First-principles data

compound  space group  system  observed  theory  remark  result
tetragonal Ni4TaTi  P4/mmm, no. 123  -  -  r²SCAN  -  average volume per atom 12.6 Å3/atom
monoclinic FFeRh  P2/m, no. 10  -  -  r²SCAN  -  mean Bader atomic volume of iron 10.0 Å^3; mean Bader atomic volume of rhodium 16.3 Å^3; mean Bader atomic volume of fluorine 10.6 Å^3
S70Sb22Ge8 glass  -  -  -  r2SCAN+rVV10  a learned potential made the glass; its conductivities tend to be high  Cahill minimum lattice thermal conductivity at room temperature 0.31 W m-1 K-1; high-temperature amorphous limit of thermal conductivity (Cahill–Pohl) 0.32 W m-1 K-1; longitudinal sound speed cL 2.49 km/s; transverse elastic wave velocity 1.34 km/s
orthorhombic AgIn3Sn  Fmmm, no. 69  -  -  r²SCAN  -  ratio of absorption cross-section to particle volume for a small sphere suspended in water at wavelengths of 400 to 700 nm 6.2 μm²/μm³; ratio of absorption cross-section to particle volume for a small sphere suspended in water at wavelengths of 700 to 1350 nm 1.4 μm²/μm³
orthorhombic Ge2Pt3  Pnma, no. 62  T = 300 K  -  r²SCAN  metallic, and in good metals electrons carry most of the heat; the lattice part leaves out scattering by electrons, so may be too high  grain-interior phonon thermal conductivity parallel to a at 100 nm grain size 0.92 W m-1 K-1; lattice thermal conductivity along the b axis within a single 100 nm grain 1.3 W m-1 K-1; c-axis lattice thermal conductivity of a single 100 nm grain 1.0 W m-1 K-1
orthorhombic Cu2GePd3  Cmmm, no. 65  -1% axial strain in the [010] direction  -  SOGGA  -  average volume per atom 13.3 Å3/atom
Li4ScOsO6  C2  -  -  r²SCAN  -  heat of formation -2.28 eV/atom
L21 Co2GaTi  -  -  -  r²SCAN  -  largest local spin moment inside an integration sphere 1.17 μB
monoclinic Br6Cd2InTl  C2/c, no. 15  -  -  r2SCAN+rVV10  -  Bader partial charge averaged over Tl sites 0.70 e; Bader partial charge averaged over Cd sites 1.06 e; Bader partial charge averaged over In sites 0.74 e; Bader partial charge averaged over Br sites -0.59 e
hexagonal CaGaSn  P6_3/mmc, no. 194  valence-band holes  -  r2SCAN+SOC  The undoped crystal's own electrons and holes change the coefficient by 10 μV/K or more up to 10²⁰ per cm³ at 300 K, up to 10²⁰ at 600 K and up to 10²¹ at 900 K, and the second set's often at heavier doping and lower temperature too. Those values, of which some even have their sign reversed, hang on the overlap, and on giving electrons and holes the same relaxation time. r2SCAN can close a real gap. HSE06 gives these bands no gap  (PF/τ)_max (600 K) 2.0 ×10¹⁰ W/(m K² s); (PF/τ)_max (900 K) 3.0 ×10¹⁰ W/(m K² s)
monoclinic CGaSc2  C2/c, no. 15  -  -  r²SCAN  -  density of electronic states at εF 0.51 per eV per atom
orthorhombic AsLuSe  Pnma, no. 62  -  -  r²SCAN  -  optical reflectivity R at 450 nm 32 %; optical reflectivity R at 550 nm 47 %; optical reflectivity R at 633 nm 49 %; optical reflectivity R at 650 nm 50 %
triclinic GaNb48Si15  P1, no. 1  dilute Ga impurity  -  r²SCAN  -  enthalpy of solution of the dopant -0.90 eV; E_sol(dopant) at the solubility limit 0.43 eV; dopant relaxation volume 2.1 Å^3; Eb (solute–vacancy) 0.03 eV
ScO2  C2/m  -  -  r²SCAN  -  average self-force constant of Sc 261 N/m; average self-force constant of O 229 N/m
I4/mmm K2MgH4(001) covered by Pm-3m PrCd(110)  -  -  -  r2SCAN+rVV10 with HSE06 band edges  this method failed a lab check: a barrier's change between two metals on one substrate; 4f levels left out  n-type SBH 1.59 eV; p-type SBH 3.02 eV
monoclinic CeLa2O6Rb3  C2/m, no. 12  -  -  r2SCAN+U  -  calculated band gap Eg 1.01 eV
tetragonal Al2FeLaMg  P4/mmm, no. 123  -  -  r²SCAN  -  d ln μ/d ln V of the magnetic moment μ 1.86; modulus of hydrostatic compression 62.6 GPa
wurtzite aluminium nitride  -  -  band gap = 6.3 eV (direct)  r²SCAN  -  calculated lowest direct band-gap energy E_dir 4.880 eV
triclinic B4CuLi6O10  P1, no. 1  -  -  HSE  -  calculated lowest direct bandgap 4.66 eV
CaAl2O4  P21/c  -  -  r²SCAN  -  distance between the nearest aluminum and oxygen atoms 1.74 Å; distance between the nearest calcium and oxygen atoms 2.29 Å
trigonal K3O6RbSe2  P-3, no. 147  -  -  r²SCAN  -  distance between the nearest selenium and oxygen atoms 1.70 Å; distance between the nearest potassium and oxygen atoms 2.67 Å; distance between the nearest rubidium and oxygen atoms 2.93 Å
orthorhombic Ca2Ge2In3  Cmmm, no. 65  -  -  r²SCAN  -  electric field gradient Vzz at Ca -1.10 ×10²¹ V/m²; Ca quadrupolar asymmetry parameter ηQ 0.76; magnitude of e²qQ/h at the Ca site 1.08 MHz; frequency of the uppermost Ca NQR line 0.218 MHz; electric field gradient Vzz at Ge -12.1 ×10²¹ V/m²; Ge quadrupolar asymmetry parameter ηQ 0.39
tetragonal Ac2H4S2Sr  I4/mmm, no. 139  -  -  r²SCAN  -  mh (∥ ab) 1.4 m0; hole effective mass along the c axis 0.24 m0
orthorhombic Nb3PdRh4  Pmma, no. 51  -  -  r²SCAN  -  orbital-resolved DOS at EF for Nb 4d (eV⁻¹ per Nb atom) 0.72; orbital-resolved DOS at EF for Rh 4d (eV⁻¹ per Rh atom) 0.54; orbital-resolved DOS at EF for Pd 4d (eV⁻¹ per Pd atom) 0.35
orthorhombic AlInN2  Pna2_1, no. 33  -  Al0.5In0.5N (alloy, wurtzite, P63mc): optical gap = 2.56 eV (film, sputtered on sapphire, degenerate n-type 10^20-10^21 cm-3, Burstein-Moss shifted)  HSE  -  calculated lowest direct bandgap 2.78 eV; bandgap calculated with spin–orbit coupling (SOC) 2.78 eV
film of Fm-3m MgO(100) on C2/c Ba2ZnO3(001)  -  -  -  r2SCAN+rVV10  -  ideal work of separation 0.799 J m⁻²; minimum atom–atom distance between film and substrate 2.00 Å; interfacial dipole energy 0.764 eV
TlTaWO6  Ima2  -  -  r²SCAN  -  rms displacement u_rms of Tl along [100] at T = 298 K 0.200 Å; b-axis RMS displacement of Tl at 298 K 0.321 Å; rms displacement of Tl along c at 298 K 0.151 Å; rms displacement u_rms of Ta along [100] at T = 298 K 0.065 Å; b-axis RMS displacement of Ta at 298 K 0.076 Å; rms displacement of Ta along c at 298 K 0.081 Å
tetragonal As2Cu2GeSiZr2  P-4m2, no. 115  -  -  r²SCAN  -  magnitude of e²qQ/h at the As site 72.5 MHz; frequency of the uppermost As NQR line 36.2 MHz
hexagonal AlLa3S7Ti  P6_3, no. 173  Cl at the S position (ClS) (site 3 of 3), 1 out of 14  -  PBEsol+DMFT  -  largest local d moment surviving at long times in the paramagnet 1.794 μB; largest instantaneous d-shell magnetic moment 2.145 μB
monoclinic AuCuNiSr  Pm, no. 6  (100) biaxial strain, ε = +0.5%  -  HLE17  -  DOS within ~0.2 eV of EF 0.418 states/eV per atom
boron subarsenide (B6As)  -  -  -  r2SCAN+rVV10  -  shear modulus G 184 GPa; Young's modulus 419 GPa
tetragonal GaNi3Zn2  P4/mmm, no. 123  -  -  r²SCAN  -  ρλ product along the least favorable axis 10.7 ×10⁻¹⁶ Ω m²